| crystal | symmetry | functional | result |
|---|---|---|---|
| Sc6InAgZn4 | I4/mmm | MACE-MPA-0 (machine-learned potential) | wavenumber of the lowest-lying optical phonon at the Brillouin zone centre (negative if imaginary) 54.22 1/cm |
| scandium(III) sulfide | R$\bar{3}$, No. 148 | r²SCAN | wavenumber of the lowest-lying optical phonon at the Brillouin zone centre (negative if imaginary) 131.4 1/cm; mean phonon thermal conductivity κ$_{ph}$ at a temperature of 300 K 5.879 W/mK; in-plane (⊥ c) lattice thermal conductivity at room temperature 6.583 W/mK; lattice thermal conductivity κ$_{L}$ along c at room temperature 4.472 W/mK; isotopically pure lattice thermal conductivity κ$_{pure}$ at room temperature, averaged over x, y and z 5.896 W/mK |